| Compound | Space group | Case | Functional | Remark | Energy of CH4's fragments side by side in r2SCAN [eV] |
|---|---|---|---|---|---|
| Mn3Al2Ge | Cmmm | (1 3 1) face | r2SCAN meta-GGA | on (131), C next to Al and Mn, H to Mn | 0.16 |